Computed values

With PBEsol, we obtain for hcp silver (P63/mmc) a unit-cell volume (2 atoms) of 33.37 Å³. Calculations on SnGeS2Te2 (Pm) with optB88-vdW yield a unit cell volume of 181.7 Å³ and a number of formula units Z of 1. Calculations on C8H6Te2 (P21/c) with HSE06+D3(BJ) yield a unit-cell volume of 416.2 Å³ and a number of atoms in the cell of 32. Calculations on LiSb3O4Cl2 (Amm2) with r2SCAN+D4 yield a unit cell volume (Z = 2) of 325.3 Å³.